DFT results

| Crystal | Case | Functional | Remark | Result |
|---|---|---|---|---|
| amorphous HfAl2O5 | Cu on Hf's site, mean over sites | HSE06 hybrid DFT | this method missed its lab check; a learned potential made the glass | E_t − E_V, vertical transition -3 → -2 2.39 eV; vertical transition level (-3 → -2), depth below the conduction band minimum 3.34 eV |
| glassy Hf16.67O66.67Si16.67 | Cr_Si defect, mean over sites | HSE06 hybrid DFT | this method missed its lab check; a learned potential made the glass; often inside a band | E_t − E_V, vertical transition 0 → +1 -0.07 eV; vertical transition level (0 → +1), depth below the conduction band minimum 5.99 eV; E_t − E_V, vertical transition -1 → -2 6.15 eV; vertical transition level (-1 → -2), depth below the conduction band minimum -0.21 eV |
| glassy La40O60 | Pt_La defect, mean over sites | HSE06 hybrid DFT | this method missed its lab check; a learned potential made the glass | E_t − E_V, vertical transition +1 → 0 3.16 eV; vertical transition level (+1 → 0), depth below the conduction band minimum 1.59 eV; E_t − E_V, vertical transition 0 → +1 0.24 eV; vertical transition level (0 → +1), depth below the conduction band minimum 4.51 eV; E_t − E_V, vertical transition 0 → -1 2.84 eV; vertical transition level (0 → -1), depth below the conduction band minimum 1.91 eV |
| amorphous Si4O5N2 | interstitial O, mean over sites | HSE06 hybrid DFT | this method missed its lab check in oxides; a learned potential made the glass; HSE06 spreads holes too much in silica; only 3 of 6 sites gave a value | E_t − E_V, vertical transition +1 → 0 2.96 eV; vertical transition level (+1 → 0), depth below the conduction band minimum 2.49 eV |
| glassy Hf33.33O66.67 | Li_Hf defect, mean over sites | HSE06 hybrid DFT | this method missed its lab check; a learned potential made the glass | E_t − E_V, vertical transition -2 → -3 3.55 eV; vertical transition level (-2 → -3), depth below the conduction band minimum 2.07 eV |
| glassy Ga40O60 | N_O defect, mean over sites | HSE06 hybrid DFT | this method missed its lab check; a learned potential made the glass | E_t − E_V, vertical transition 0 → -1 3.48 eV; vertical transition level (0 → -1), depth below the conduction band minimum 0.27 eV |
| glassy O66.67Sn33.33 | Ti_Sn defect, mean over sites | HSE06 hybrid DFT | this method missed its lab check; a learned potential made the glass; only 1 of 6 sites gave a value | E_t − E_V, vertical transition 0 → +1 -0.20 eV; vertical transition level (0 → +1), depth below the conduction band minimum 2.62 eV |
| amorphous Al3O3N | electrons trapped by the film itself, mean over sites | HSE06 hybrid DFT | this method missed its lab check in oxides; a learned potential made the glass; only 1 of 6 sites gave a value | E_t − E_V, vertical transition -1 → -2 5.65 eV; vertical transition level (-1 → -2), depth below the conduction band minimum -1.05 eV |
| glassy Al28.57Mg14.29O57.14 | C_i defect, mean over sites | HSE06 hybrid DFT | this method missed its lab check; a learned potential made the glass; often inside a band | E_t − E_V, vertical transition 0 → -1 5.32 eV; vertical transition level (0 → -1), depth below the conduction band minimum -0.14 eV; E_t − E_V, vertical transition -1 → -2 6.21 eV; vertical transition level (-1 → -2), depth below the conduction band minimum -1.04 eV |
| amorphous TiO2 | interstitial Ti, mean over sites | HSE06 hybrid DFT | this method missed its lab check; a learned potential made the glass; only 1 of 6 sites gave a value | E_t − E_V, vertical transition +4 → +3 3.81 eV; vertical transition level (+4 → +3), depth below the conduction band minimum 0.41 eV |